Computed values

We ran DFT (r2SCAN) on B2 ThTe and found that its cell volume is 57.66 Å³, its number of atoms in the cell is 2 and its volume per atom is 28.83 Å³.

When SrThBr₆ (R3̄, rhombohedral) is calculated with DFT (r2SCAN), the unit-cell volume (hexagonal axes, Z = 3) is 912.3 Å³.